Q: What does r²SCAN give for Ge4SO7 (R3, no. 146)?
A: The conventional cell volume (hexagonal axes) is 360.0 Å³ and the number of atoms in the cell is 36.

Q: What does r²SCAN+U give for MnFeO3 (C2/c)?
A: The unit cell volume (Z = 16) is 832.8 Å³.

Q: What does PET-OMat-S (machine-learned potential) give for AuCuNiSn (Pmn21)?
A: The cell volume V is 123.3 Å³, the number of formula units Z is 2 and the volume per atom is 15.41 Å³.

Q: What does HSE06 give for Mg4Ag2Au4InPb (P2/m, no. 10)?
A: The volume of the conventional unit cell is 230.0 Å³ and the number of formula units Z is 1.